First-principles data

Cu2HfGa in #225 / r2SCAN (remark: metallic, and in good metals electrons carry most of the heat) / K/G: 3.32 / longitudinal sound velocity: 4.41 km/s / transverse speed of sound: 2.04 km/s / mean sound speed: 2.30 km/s / characteristic Debye temperature Θ: 281 K / minimum lattice thermal conductivity κ_min: 0.80 W/(m K)
Pd2Pt5Al in #139 / r2SCAN (remark: metallic, and in good metals electrons carry most of the heat) / K/G: 3.22 / longitudinal sound velocity: 4.42 km/s / transverse speed of sound: 2.07 km/s / mean sound speed: 2.33 km/s / characteristic Debye temperature Θ: 282 K / minimum lattice thermal conductivity κ_min: 0.79 W/(m K)
LaGaSe2 in #5 / r²SCAN+rVV10 / K/G: 1.64 / longitudinal sound velocity: 4.34 km/s / transverse speed of sound: 2.52 km/s / mean sound speed: 2.79 km/s / characteristic Debye temperature Θ: 286 K / minimum lattice thermal conductivity κ_min: 0.62 W/(m K)
Mn2CrO5 in #13 / r²SCAN+U / K/G: 2.02 / longitudinal sound velocity: 8.08 km/s / transverse speed of sound: 4.41 km/s / mean sound speed: 4.92 km/s / characteristic Debye temperature Θ: 680 K / minimum lattice thermal conductivity κ_min: 2.0 W/(m K)
CrMoN2 in #194 / r2SCAN (remark: metallic, and in good metals electrons carry most of the heat) / K/G: 1.64 / longitudinal sound velocity: 8.01 km/s / transverse speed of sound: 4.64 km/s / mean sound speed: 5.15 km/s / characteristic Debye temperature Θ: 724 K / minimum lattice thermal conductivity κ_min: 2.1 W/(m K)
Ni2In-type CaH2 in P63/mmc / r2SCAN / K/G: 1.54 / longitudinal sound velocity: 6.69 km/s / transverse speed of sound: 3.94 km/s / mean sound speed: 4.37 km/s / characteristic Debye temperature Θ: 583 K / minimum lattice thermal conductivity κ_min: 1.6 W/(m K)
CaSnSe2 in #129 / r²SCAN+rVV10 / K/G: 1.68 / longitudinal sound velocity: 4.31 km/s / transverse speed of sound: 2.48 km/s / mean sound speed: 2.76 km/s / characteristic Debye temperature Θ: 275 K / minimum lattice thermal conductivity κ_min: 0.58 W/(m K)
Ca2AgGa3 in #8 / r2SCAN (remark: metallic, and in good metals electrons carry most of the heat) / K/G: 1.62 / longitudinal sound velocity: 4.51 km/s / transverse speed of sound: 2.62 km/s / mean sound speed: 2.91 km/s / characteristic Debye temperature Θ: 312 K / minimum lattice thermal conductivity κ_min: 0.70 W/(m K)
NiPdF5 in #2 / r²SCAN+U / K/G: 1.92 / longitudinal sound velocity: 3.82 km/s / transverse speed of sound: 2.12 km/s / mean sound speed: 2.36 km/s / characteristic Debye temperature Θ: 296 K / minimum lattice thermal conductivity κ_min: 0.80 W/(m K)
SrLaCuSe2S in #63 / r²SCAN+rVV10 / K/G: 1.97 / longitudinal sound velocity: 4.12 km/s / transverse speed of sound: 2.26 km/s / mean sound speed: 2.52 km/s / characteristic Debye temperature Θ: 258 K / minimum lattice thermal conductivity κ_min: 0.57 W/(m K)
SrRh2O4 in Pnma / r2SCAN / K/G: 2.20 / longitudinal sound velocity: 6.45 km/s / transverse speed of sound: 3.43 km/s / mean sound speed: 3.84 km/s / characteristic Debye temperature Θ: 506 K / minimum lattice thermal conductivity κ_min: 1.5 W/(m K)
C10H16Cl4N6Pd in #2 / r²SCAN+rVV10 / K/G: 3.26 / longitudinal sound velocity: 3.42 km/s / transverse speed of sound: 1.60 km/s / mean sound speed: 1.80 km/s / characteristic Debye temperature Θ: 244 K / minimum lattice thermal conductivity κ_min: 0.76 W/(m K)
La3Mg3Ni2 in #12 / r2SCAN (remark: metallic, and in good metals electrons carry most of the heat) / K/G: 2.22 / longitudinal sound velocity: 3.84 km/s / transverse speed of sound: 2.04 km/s / mean sound speed: 2.27 km/s / characteristic Debye temperature Θ: 231 K / minimum lattice thermal conductivity κ_min: 0.51 W/(m K)
RhZn5 in #71 / r2SCAN (remark: metallic, and in good metals electrons carry most of the heat) / K/G: 2.28 / longitudinal sound velocity: 4.94 km/s / transverse speed of sound: 2.60 km/s / mean sound speed: 2.91 km/s / characteristic Debye temperature Θ: 363 K / minimum lattice thermal conductivity κ_min: 0.99 W/(m K)
La2Mg2Co in #123 / r2SCAN (remark: metallic, and in good metals electrons carry most of the heat) / K/G: 1.98 / longitudinal sound velocity: 3.96 km/s / transverse speed of sound: 2.18 km/s / mean sound speed: 2.43 km/s / characteristic Debye temperature Θ: 237 K / minimum lattice thermal conductivity κ_min: 0.50 W/(m K)
Fe2GeSi in P4/mmm / r2SCAN (remark: metallic, and in good metals electrons carry most of the heat) / K/G: 2.77 / longitudinal sound velocity: 6.58 km/s / transverse speed of sound: 3.24 km/s / mean sound speed: 3.64 km/s / characteristic Debye temperature Θ: 489 K / minimum lattice thermal conductivity κ_min: 1.5 W/(m K)
Y2NiCu2 in #12 / r2SCAN (remark: metallic, and in good metals electrons carry most of the heat) / K/G: 3.03 / longitudinal sound velocity: 3.82 km/s / transverse speed of sound: 1.83 km/s / mean sound speed: 2.06 km/s / characteristic Debye temperature Θ: 230 K / minimum lattice thermal conductivity κ_min: 0.58 W/(m K)
CaCrAs2 in #166 / r2SCAN (remark: metallic, and in good metals electrons carry most of the heat) / K/G: 2.31 / longitudinal sound velocity: 4.80 km/s / transverse speed of sound: 2.51 km/s / mean sound speed: 2.81 km/s / characteristic Debye temperature Θ: 305 K / minimum lattice thermal conductivity κ_min: 0.73 W/(m K)
Al4Cr2O9 in #165 / r²SCAN+U / K/G: 1.63 / longitudinal sound velocity: 10.1 km/s / transverse speed of sound: 5.87 km/s / mean sound speed: 6.52 km/s / characteristic Debye temperature Θ: 936 K / minimum lattice thermal conductivity κ_min: 2.8 W/(m K)
TiTa3 in #225 / r2SCAN (remark: metallic, and in good metals electrons carry most of the heat) / K/G: 3.80 / longitudinal sound velocity: 4.07 km/s / transverse speed of sound: 1.80 km/s / mean sound speed: 2.03 km/s / characteristic Debye temperature Θ: 231 K / minimum lattice thermal conductivity κ_min: 0.62 W/(m K)
Ba3Zn2 in #123 / r2SCAN (remark: metallic, and in good metals electrons carry most of the heat) / K/G: 1.40 / longitudinal sound velocity: 2.67 km/s / transverse speed of sound: 1.62 km/s / mean sound speed: 1.79 km/s / characteristic Debye temperature Θ: 156 K / minimum lattice thermal conductivity κ_min: 0.28 W/(m K)
MoSbO5 in #14 / r²SCAN+U / K/G: 1.43 / longitudinal sound velocity: 5.78 km/s / transverse speed of sound: 3.48 km/s / mean sound speed: 3.84 km/s / characteristic Debye temperature Θ: 493 K / minimum lattice thermal conductivity κ_min: 1.3 W/(m K)
Y8P3NS4 in #166 / r2SCAN (remark: metallic, and in good metals electrons carry most of the heat) / K/G: 1.45 / longitudinal sound velocity: 6.35 km/s / transverse speed of sound: 3.81 km/s / mean sound speed: 4.21 km/s / characteristic Debye temperature Θ: 454 K / minimum lattice thermal conductivity κ_min: 1.0 W/(m K)
Sc3Ag in #71 / r2SCAN (remark: metallic, and in good metals electrons carry most of the heat) / K/G: 1.75 / longitudinal sound velocity: 5.07 km/s / transverse speed of sound: 2.89 km/s / mean sound speed: 3.21 km/s / characteristic Debye temperature Θ: 340 K / minimum lattice thermal conductivity κ_min: 0.76 W/(m K)